Simulation summary

Q: What does AMSET without the carriers' screening of phonons (r²SCAN's bands fitted to HSE06's, with spin-orbit coupling) give for CsNO₃ (Pmmn)?
A: The hole mobility at 600 K (AMSET) is 0.0 cm²/(V s), the maximum p-type power factor at 600 K from AMSET is 0.4 μW/(cm K²), the thermoelectric power from AMSET for 10¹⁹ holes/cm³ at 600 K is 634 uV/K, the peak p-type ZT at 600 K with an assumed lattice thermal conductivity is 0.02, the second-best-axis μ_p at 600 K computed with AMSET is 0.0 cm²/(V s) and the polar optical phonon scattering rate of holes in the pure crystal at 600 K is 3300.2 per ps.

Task: estimate the AMSET without the carriers' screening of phonons (r²SCAN's bands fitted to HSE06's, with spin-orbit coupling) result for Cu₂ZnSiTeS₃ (Cm).
Answer: hole mobility at 600 K (AMSET) 15 cm²/(V s), maximum p-type power factor at 600 K from AMSET 19.6 μW/(cm K²), thermoelectric power from AMSET for 10¹⁹ holes/cm³ at 600 K 494 uV/K, peak p-type ZT at 600 K with an assumed lattice thermal conductivity 0.81, second-best-axis μ_p at 600 K computed with AMSET 7 cm²/(V s) and polar optical phonon scattering rate of holes in the pure crystal at 600 K 130.1 per ps

Task: estimate the AMSET without the carriers' screening of phonons (r²SCAN's bands fitted to HSE06's, with spin-orbit coupling) result for Cu2ZnSiSe2S2 (C2).
Answer: hole mobility at 600 K (AMSET) 13 cm²/(V s), maximum p-type power factor at 600 K from AMSET 20.1 μW/(cm K²), thermoelectric power from AMSET for 10¹⁹ holes/cm³ at 600 K 479 uV/K, peak p-type ZT at 600 K with an assumed lattice thermal conductivity 0.67, second-best-axis μ_p at 600 K computed with AMSET 13 cm²/(V s) and polar optical phonon scattering rate of holes in the pure crystal at 600 K 122.5 per ps

Q: What does AMSET without the carriers' screening of phonons (r²SCAN's bands fitted to HSE06's, with spin-orbit coupling) give for Cd2ZnTe3 (Cc)?
A: The hole mobility at 600 K (AMSET) is 28 cm²/(V s), the maximum p-type power factor at 600 K from AMSET is 12.5 μW/(cm K²), the thermoelectric power from AMSET for 10¹⁹ holes/cm³ at 600 K is 370 uV/K, the peak p-type ZT at 600 K with an assumed lattice thermal conductivity is 0.51, the second-best-axis μ_p at 600 K computed with AMSET is 28 cm²/(V s) and the polar optical phonon scattering rate of holes in the pure crystal at 600 K is 107.9 per ps.

Q: What does AMSET without the carriers' screening of phonons (r²SCAN's bands fitted to HSE06's, with spin-orbit coupling) give for Mg₃CdSb₈ (C222) (temperature: 600, bands: hse06, carriers: holes, doping: 19)?
A: The hole mobility at 600 K (AMSET) is 44 cm²/(V s), the second-best-axis μ_p at 600 K computed with AMSET is 40 cm²/(V s), the ratio of POP to total scattering rate for holes in the pristine crystal at T = 600 K is 90 %, the polar optical phonon scattering rate of holes in the pure crystal at 600 K is 64.4 per ps, the AMSET carrier mobility at a p-type doping level of 10¹⁹ cm⁻³ and T = 600 K is 36 cm²/(V s) and the AMSET-predicted p-type electrical conductivity at a carrier density of 10¹⁹ cm⁻³ and T = 600 K is 57 S/cm.